HSE06 + spin-orbit coupling run on AuLa3O6 (P2/m, monoclinic), hole transport finished: maximum S²σ/τ at room temperature = 14 ×10¹⁰ W/(m K² s), maximum S²σ/τ at 600 K = 22 ×10¹⁰ W/(m K² s), maximum S²σ/τ at 900 K = 24 ×10¹⁰ W/(m K² s)
hybrid DFT (HSE06) run on SnSTe (F-43m, cubic), at the lattice parameters of ReSTe finished: theoretical energy gap = 0.00 eV
DFT (r2SCAN) run on TiAg3CsSe4 (P-43m, cubic) finished: r2SCAN Eg w/o SOC = 1.50 eV
r2SCAN+rVV10 and r2SCAN run on SnAg2SrSeS3 (P1, triclinic) finished: maximum squared thickness-shear coupling factor = 2.3 %, maximum e31,f = 0.35 C/m², maximum harvesting FOM (e31,f)²/(ε_0ε_r) = 1.0 GPa